{"formula": "Ir2Si", "sg": "#62", "xc": "DFT-r2SCAN", "electron–phonon coupling constant λ": 0.47, "Σλ_ν/λ for the three lowest phonon branches (ν = 1–3) [%]": 15, "critical temperature for superconductivity [K]": 0.82, "anisotropic superconducting transition temperature [K]": 0.92, "Tc^McMillan [K]": 0.92, "critical temperature Tc estimated with the Allen–Dynes equation [K]": 0.93}
{"formula": "Cu2NdSi2", "sg": "#139", "xc": "DFT-r2SCAN", "unscreened plasma frequency [eV]": 5.26, "root-mean-square Fermi velocity [×10⁵ m/s]": 8.60, "ρ0 × λ [×10⁻¹⁶ Ω m²]": 15.6, "minimum unscreened plasma frequency [eV]": 5.23, "ħω_p (max) [eV]": 5.31, "ρλ along the most favorable axis [×10⁻¹⁶ Ω m²]": 14.3}
{"formula": "In4GaAlSb6", "sg": "C2", "case": "Tl substituting for In (site 1 of 4), 1 in 12", "xc": "HISS", "remark": "doubtful: the cells may differ in a second way, such as a distortion that only some of them made, so their differences needn't come from the stated change", "density of states within about 0.4 eV of the Fermi energy [states/eV per atom]": 0.334}
{"formula": "Zn4Cu2Mg", "sg": "#166", "case": "(10-11) surface, 10.8 Å thin film", "xc": "DFT-HSE06", "remark": "doubtful: the cells may differ in a second way, such as a distortion that only some of them made, so their differences needn't come from the stated change", "density of states within about 0.2 eV of the Fermi energy [states/eV per atom]": 0.259}
{"formula": "WYO4", "sg": "#5", "xc": "r2SCAN+U", "enthalpy of formation [eV atom⁻¹]": -2.9}
{"formula": "ScRh3 on GaAs(001)", "xc": "DFT-r2SCAN", "interface energy E_int [J/m^2]": -0.08}
{"formula": "Na2GeTeS4", "sg": "#82", "xc": "DFT-r2SCAN", "mh (∥ ab) [m_e]": 3.3, "hole effective mass along the c axis [m_e]": 6.9}
{"formula": "Al2Rh", "sg": "#189", "case": "palladium substituting for rhodium (site 1 of 2), x_Pd = 5.56%", "xc": "optB88-vdW", "density of states within about 0.4 eV of the Fermi energy [states/eV per atom]": 0.293}
{"formula": "Y4GeBiTe2", "sg": "P2/m", "xc": "r2SCAN+rVV10", "elastic stiffness C44 [GPa]": 55.8, "elastic stiffness C55 [GPa]": 51.8, "elastic stiffness C66 [GPa]": 41.7, "elastic stiffness C15 [GPa]": -15.9, "elastic stiffness C25 [GPa]": 17.7, "elastic stiffness C35 [GPa]": -0.3}
{"formula": "Bi4Pd4Zr3", "sg": "#121", "xc": "DFT-HSE06", "me* [m_e]": 0.25}
{"formula": "hexagonal GST147", "xc": "r2SCAN+rVV10", "electron occupation of the 4s subshell per germanium atom": 1.9, "centre of gravity of the occupied Ge 4s states with respect to the top of the valence band [eV]": -7.58, "electron occupation of the 4p subshell per germanium atom": 2.2, "electron occupation of the 5s subshell per antimony atom": 1.9, "centre of gravity of the occupied Sb 5s states with respect to the top of the valence band [eV]": -9.24, "electron occupation of the 5p subshell per antimony atom": 2.8}
{"formula": "Ga3Ni2CoGe", "sg": "#166", "xc": "DFT-r2SCAN", "maximum magnetic moment on an individual atom [μB]": 1.17, "magnetisation μ0M [T]": 0.00, "magnitude of the spin polarisation P at the Fermi energy [%]": 0.00, "energy by which FM order is favored over the best competing order [meV per magnetic atom]": -12.1}
{"formula": "NiCoFe2", "sg": "#47", "xc": "DFT-r2SCAN", "maximum magnetic moment on an individual atom [μB]": 3.10, "magnetisation μ0M [T]": 2.20, "magnitude of the spin polarisation P at the Fermi energy [%]": 69, "energy by which FM order is favored over the best competing order [meV per magnetic atom]": 17}
{"formula": "Pu3YK4O12", "sg": "#139", "xc": "r2SCAN shifted to the HSE06 gap", "computed onset energy in excess of the band gap Eg [eV]": 0.46, "E_onset (direct absorption, α = 10/μm) [eV]": 2.63, "589 nm absorption coefficient due to k-conserving transitions [per μm]": 0.00, "ideal solar cell efficiency for a 0.5 μm thick absorber with direct absorption only [%]": 9.5}
{"formula": "Sr6ScCrB6O18", "sg": "#148", "xc": "DFT-HSE06", "largest absolute integrated magnetization in any Cr atomic sphere [μB]": 2.46}
{"formula": "ordered Mg0.8Zn0.2Se", "sg": "#160", "xc": "r2SCAN+rVV10", "me* [m_e]": 0.21}
{"formula": "Zn2Ag", "sg": "#8", "xc": "DFT-r2SCAN", "ε2^inter(0.5 eV)": 77, "ε2^inter(0.75 eV)": 37, "ε2^inter(1 eV)": 19, "ε2^inter(1.25 eV)": 12, "ε2^inter(1.5 eV)": 9.2, "ε2^inter(2 eV)": 18}
{"formula": "NiSrSi", "sg": "#129", "case": "neutral nickel vacancy, cell size N_atoms = 24", "xc": "DFT-PBEsol", "density of states within about 0.4 eV of the Fermi energy [states/eV per atom]": 0.621}
{"formula": "CuC2N3 (copper(I) dicyanamide)", "sg": "#63", "case": "+1.2% shear, axes [001] and [100]", "xc": "HSE06+BSE", "median photon energy hν for optical transitions [eV]": 5.225}
{"formula": "TiPbRbCl6", "sg": "#1", "xc": "r2SCAN+U+rVV10", "me* [m_e]": 10.00}
{"formula": "MgCe2Rb3Se6", "sg": "#12", "xc": "r2SCAN+rVV10", "mean atomic volume [Å^3/atom]": 31}
{"formula": "SnAuLa2", "sg": "#38", "xc": "DFT-r2SCAN", "electron occupation of the 5s subshell per tin atom": 1.4, "occupied Sn 5s band center relative to the Fermi level [eV]": -7.26, "electron occupation of the 5p subshell per tin atom": 3.1, "occupied Sn 5p band center relative to the Fermi level [eV]": -1.77}
{"formula": "beta-trisilicon tetranitride", "case": "defect pair of a silicon-on-nitrogen antisite and a silicon-on-nitrogen antisite", "xc": "DFT-HSE06", "metastable (2+/+) level relative to the valence band maximum [eV]": 1.54, "metastable (2+/+) level's depth below the conduction band minimum [eV]": 4.24, "metastable (+/0) level relative to the valence band maximum [eV]": 0.86, "metastable (+/0) level's depth below the conduction band minimum [eV]": 4.91, "metastable (0/−) level relative to the valence band maximum [eV]": 5.39, "metastable (0/−) level's depth below the conduction band minimum [eV]": 0.38}
{"formula": "Ba2HFCl2", "sg": "#115", "xc": "vdW-DF2", "c33 [GPa]": 55.70, "c44 [GPa]": 18.40, "Poisson's ratio (Voigt–Reuss–Hill average)": 0.294, "vL (polycrystal) [km s⁻¹]": 3.955, "polycrystalline shear wave velocity [km s⁻¹]": 2.136, "elastic-constant Debye temperature TD [K]": 243.9}
{"formula": "Rh2LiO4", "sg": "#227", "xc": "DFT-r2SCAN", "modulus of rigidity [GPa]": 21, "elastic modulus [GPa]": 60}
{"formula": "MgCr2Se4", "sg": "Fd-3m", "xc": "DFT-r2SCAN", "electric field gradient asymmetry η at the selenium nucleus": 0.00}
{"formula": "Bi4Ge3O12", "sg": "I-43d", "case": "Ge on Bi's site", "xc": "r2SCAN with HSE06 band edges", "ZPL energy for electron capture by the 0 charge state [eV]": 2.79, "lattice relaxation energy for electron capture by the 0 charge state [eV]": 1.17, "⟨ħω⟩ (e⁻ capture, initial q = 0) [meV]": 62, "Huang–Rhys factor (lower bound) for electron capture in the 0 charge state": 19.1, "configuration-coordinate crossing-point barrier for electron capture by the 0 charge state [eV]": 0.56, "Eem (radiative e⁻ capture, initial charge 0) [eV]": 1.62}
{"formula": "BeCsAs", "sg": "#187", "xc": "PET-MAD-S 1.6 (machine-learned potential)", "remark": "without LO-TO splitting", "top zone-centre optical mode [1/cm]": 511}
{"formula": "Ga3PtY3Si2", "sg": "#189", "xc": "DFT-r2SCAN", "EFG Vzz (Y) [×10²¹ V/m²]": -2.08, "EFG Vzz (Ga) [×10²¹ V/m²]": -5.99, "electric field gradient asymmetry η at the gallium nucleus": 0.10, "Ga quadrupolar coupling constant CQ (absolute value) [MHz]": 24.8, "highest nuclear quadrupole resonance frequency of gallium [MHz]": 12.4}
{"formula": "TiZr4InN4", "sg": "#8", "xc": "PET-OMAD-S (machine-learned potential)", "bulk modulus K [GPa]": 173}
{"formula": "Al2CoRh", "sg": "#123", "case": "P4/mmm ordering, 67% unlike pairs", "xc": "DFT-r2SCAN", "remark": "doubtful", "computed bandgap [eV]": 0.0}
{"formula": "Ba2As", "sg": "I4/mmm", "case": "(101) surface, ending in half a plane of Ba over As", "xc": "r2SCAN+rVV10", "specific surface energy [J/m^2]": 0.5}